When Bi<sub>5</sub>Sn<sub>2</sub>Ba<sub>4</sub> (No. 139) is calculated with DFT (r2SCAN), the ⟨ε<sub>2</sub>^inter⟩ (λ = 800–2500 nm) is 14.7, the mean absorption cross section per unit volume of a small sphere in water at wavelengths from 700 to 1350 nm is 2.0 μm² per μm³ and the mean absorption cross section per unit volume of a small sphere in water at wavelengths from 400 to 700 nm is 35.8 μm² per μm³. When Zn<sub>2</sub>Ti Laves phase is calculated with DFT (r2SCAN), the ⟨ε<sub>2</sub>^inter⟩ (λ = 800–2500 nm) is 37.2, the mean absorption cross section per unit volume of a small sphere in water at wavelengths from 700 to 1350 nm is 4.8 μm² per μm³ and the mean absorption cross section per unit volume of a small sphere in water at wavelengths from 400 to 700 nm is 18.4 μm² per μm³.